Calculated properties

Crystal	Space group	Method	Remark	Result
Ag4TeO4(SO4)	C2/c	r2SCAN	-	total magnetic moment 0.00 μB/formula unit
Hf7Al15BeAsO40	#1	r²SCAN0	-	total magnetic moment 0.00 μB/formula unit
TiAg2S3	#64	r²SCAN+rVV10	-	magnetic moment per formula unit 0.00 μB
FeRuBi2O6	#146	HSE06	doubtful; another spin order may be lower	net moment 4.0 μB/formula unit
PbBa2I6	#189	r²SCAN+rVV10	-	total magnetic moment 0.00 μB per formula unit
InMn3C	#221	r2SCAN	other calculations of this phase find no net moment	net magnetic moment 8.39 μB/formula unit
Al3FeMn2	#123	HSE06	-	total spin moment per formula unit 6.96 μB
C34H24F6MnN4O8	#2	r²SCAN+rVV10	-	magnetic moment 5.00 μB/formula unit
HgAu2Zr	#225	r2SCAN	-	net magnetisation per formula unit 0.00 μB
GaVMn2	#225	r2SCAN	-	total spin moment per formula unit 4.4 μB
Cr3Ti3CN5	#156	PBEsol	another spin order may be lower	magnetic moment per formula unit 5.55 μB
SrNi2V2O8	I41cd	r²SCAN+U	-	magnetic moment 0.00 μB/formula unit
Yb2CdO6S	#2	r2SCAN	-	net magnetic moment 1.0 μB per formula unit
Fe6LiGe4	#166	PBEsol	other calculations of this phase find no net moment	magnetic moment per formula unit 9.30 μB
Pb2TeO5	C2/c	r²SCAN+rVV10	-	magnetic moment per formula unit 0.00 μB
Hf2Sc	#227	PBE	-	total magnetic moment 1.73 μB per formula unit
PbCsPSe4	#62	r²SCAN+rVV10	-	magnetic moment per formula unit 0.00 μB
In2ZnBiO6	#146	r2SCAN	-	magnetic moment per formula unit 0.00 μB
Sn3Fe2Mn	#65	r2SCAN	-	total spin moment 7.55 μB per formula unit
Sn2MgCaSr2	#11	HSE06	-	magnetic moment 0.00 μB/formula unit
LiPd3H4	Pbam	r2SCAN	-	net magnetic moment 0.00 μB per formula unit
TeS4O14	#14	r²SCAN+rVV10	-	net magnetic moment 0.00 μB per formula unit
Ga4As2O9	#10	HSEsol	-	total magnetic moment per formula unit 0.00 μB
W2CuN3	#194	r2SCAN	-	total magnetic moment 0.00 μB per formula unit
2H-vanadium ditelluride	-	rVV10	other calculations of this phase find no net moment	total magnetic moment 0.91 μB/formula unit
VMoSe2Te2	#6	LDA	-	magnetic moment 0.00 μB/formula unit
BaTa2O6	P-31m	HSE06	-	total spin moment 0.00 μB/formula unit
cuprous selenide	#2	r²SCAN+rVV10	-	magnetic moment 0.00 μB/formula unit
CrTiCa2O6	#123	PW91	another spin order may be lower	magnetic moment per formula unit 1.99 μB
Fe6In7GaO21	Pm	r²SCAN+U	-	total magnetic moment 0.00 μB per formula unit
Ti3O	#182	r2SCAN	-	total spin moment per formula unit 0.00 μB
CdPtSc	#107	r2SCAN	-	total spin moment 0.00 μB per formula unit